Simulation summary

La2Zn3InGa4 (space group P-4m2) was studied in r2SCAN, where its modulus of rigidity equals 42.2 GPa, its Young's modulus E equals 107 GPa, its Poisson's ratio equals 0.27, its mass per unit volume equals 7.06 g cm⁻³, its bulk modulus −V(∂P/∂V) equals 76.0 GPa and its elastic anisotropy (universal index) equals 0.23.

trigonal Hg3HfSe2Cl6 (space group P-3m1) was studied in r²SCAN+rVV10 shifted to the HSE06 gap, where its refractive index at 589 nm (E ⊥ c) equals 2.23 and its refractive index along the c axis at 589 nm equals 2.13.

Within r2SCAN, FeCoNiPt (space group Pmmm) (remark: metallic, and in good metals electrons carry most of the heat) is found to have a ratio of bulk modulus to shear modulus of 2.16, a longitudinal sound velocity vL of 5.25 km s⁻¹, a shear-wave speed cs of 2.81 km s⁻¹, a mean sound velocity vm of 3.14 km s⁻¹, a ΘD of 405 K and a κL,min of 1.1 W/m-K.

Within r²SCAN+rVV10, a random solid solution of In0.754Al0.246P (space group F-43m) is found to have an E_f of -0.4 eV/atom.